HfZr3Se6Te2 in P3m1, biaxial ε∥ = -1.5%, (0001) plane; HSEsol; D(E) averaged from about 0.4 eV below to about 0.4 eV above EF: 0.151 states/eV per atom
ZrSc3Fe2Pd2 in I4mm; DFT-r2SCAN; D(E) averaged from about 0.4 eV below to about 0.4 eV above EF: 0.473 states/eV per atom; highest phonon frequency at q = 0 for the cell used in the calculation: 296.2 cm-1; energy of mixing ΔE_mix (reference states: Zr2FePd and Sc2FePd, both in space group P4/mmm): 3.876 meV atom⁻¹
SnGe5P6 in Cm, at a pressure of 6 GPa; rVV10; D(E) averaged from about 0.4 eV below to about 0.4 eV above EF: 0.108 states/eV per atom
TaMn3Ni12 in P4/mmm, Fe substituting for Ni (site 3 of 5), 8.33% Fe; OFR2; D(E) averaged from about 0.4 eV below to about 0.4 eV above EF: 0.830 states/eV per atom; spin polarisation near the Fermi level: 5.71 %; total spin moment per cell: 16 μB; highest spin magnetic moment among all atomic sites: 3.462 μB
Ti2PSb in P63/mmc, Cd_Sb defect, dopant: Cd, 25%; DFT (LDA); D(E) averaged from about 0.4 eV below to about 0.4 eV above EF: 0.611 states/eV per atom
Zr2PtGe2 in P4/mbm; revTPSS (remark: doubtful: the average over energy may be far from the value at the Fermi level itself, and can even change the other way); D(E) averaged from about 0.4 eV below to about 0.4 eV above EF: 0.479 states/eV per atom
Ba2CoAuN2 in Pmmm; DFT-r2SCAN; D(E) averaged from about 0.4 eV below to about 0.4 eV above EF: 0.232 states/eV per atom; highest spin magnetic moment among all atomic sites: 1.439 μB
La2Co2NiPt in Pmna, 2/2 superlattice; DFT-r2SCAN; D(E) averaged from about 0.4 eV below to about 0.4 eV above EF: 0.802 states/eV per atom; spin polarisation near the Fermi level: -24.02 %; highest spin magnetic moment among all atomic sites: 1.424 μB
ZrScRu2Co4C2 in I4/mmm; PBEsol+SOC; D(E) averaged from about 0.4 eV below to about 0.4 eV above EF: 0.564 states/eV per atom; highest spin magnetic moment among all atomic sites: 0.278 μB; maximum absolute site-resolved orbital moment m_orb: 0.002 μB
L10 VIr, Ga_Ir defect, dopant: Ga, 12.5%; DFT-r2SCAN; D(E) averaged from about 0.4 eV below to about 0.4 eV above EF: 0.864 states/eV per atom
RuPt in P4/mmm; DFT-HSE06; D(E) averaged from about 0.4 eV below to about 0.4 eV above EF: 1.032 states/eV per atom; highest phonon frequency at q = 0 for the cell used in the calculation: 218.2 cm-1
GeSi11C2 in R3m, -1.6% uniaxial strain along [0001]; OFR2; D(E) averaged from about 0.4 eV below to about 0.4 eV above EF: 0.087 states/eV per atom
La6Sb2Bi3As in C2; DFT-PBEsol; D(E) averaged from about 0.4 eV below to about 0.4 eV above EF: 0.222 states/eV per atom; highest phonon frequency at q = 0 for the cell used in the calculation: 143.0 cm-1; energy of mixing ΔE_mix (reference states: La3SbAs2 and La3SbBi2, both in space group Immm): 8.818 meV atom⁻¹
Nb3VSe2 in P4mm; rVV10; D(E) averaged from about 0.4 eV below to about 0.4 eV above EF: 0.663 states/eV per atom; highest phonon frequency at q = 0 for the cell used in the calculation: 284.0 cm-1
BaSr3Sc2O6 in C2, on the lattice of BaSr3La2O6; DFT-PBEsol; D(E) averaged from about 0.4 eV below to about 0.4 eV above EF: 0.359 states/eV per atom
NbVMo4 in P21/m, biaxial ε∥ = -1.2%, (001) plane; DFT-HSE06; D(E) averaged from about 0.4 eV below to about 0.4 eV above EF: 0.428 states/eV per atom; energy relative to the unstrained structure: 4.674 meV atom⁻¹; direction-averaged in-plane stress σip (positive for tension): -4.047 GPa
Ta4CuGa in I422, Ta_Ga^{0} defect, 24-site supercell; DFT-HSE06; D(E) averaged from about 0.4 eV below to about 0.4 eV above EF: 0.586 states/eV per atom
FeMoO4 (iron(II) molybdate) in F-43m, W_Mo defect, 1/4 substitution; vdW-DF-C09; D(E) averaged from about 0.4 eV below to about 0.4 eV above EF: 0.385 states/eV per atom; spin polarisation near the Fermi level: -100 %; total spin moment per cell: 16 μB; highest spin magnetic moment among all atomic sites: 3.498 μB
Sn3As2Se3Te3 in C2/m; DFT-r2SCAN; D(E) averaged from about 0.4 eV below to about 0.4 eV above EF: 0.339 states/eV per atom
Y4O in C2/c; DFT-r2SCAN; D(E) averaged from about 0.4 eV below to about 0.4 eV above EF: 1.226 states/eV per atom
HfZrVN3 in P63mc; optB88-vdW; D(E) averaged from about 0.4 eV below to about 0.4 eV above EF: 0.357 states/eV per atom
PtRh2S4 in I41/amd; HSE03 (remark: doubtful: it relaxed to a cell whose proportions differ from the given one's by over 8%); D(E) averaged from about 0.4 eV below to about 0.4 eV above EF: 0.209 states/eV per atom
Sr2CuO3 (distrontium cuprate) in Immm, Ga_Cu defect, 1/5 substitution; DFT-r2SCAN (remark: doubtful: the average over energy may be far from the value at the Fermi level itself, and can even change the other way); D(E) averaged from about 0.4 eV below to about 0.4 eV above EF: 0.138 states/eV per atom
La3P2Se in C2/m; r2SCAN+SOC; D(E) averaged from about 0.4 eV below to about 0.4 eV above EF: 0.329 states/eV per atom